Calculated properties

MgTi4Te8 [R-3m]
functional: r2SCAN+rVV10
total spin moment M_spin with spin–orbit coupling (SOC): 2.17 μB per formula unit

monoclinic Zn₃PtSc₆ [#11]
functional: r²SCAN
total spin moment M_spin with spin–orbit coupling (SOC): 0.89 μB per formula unit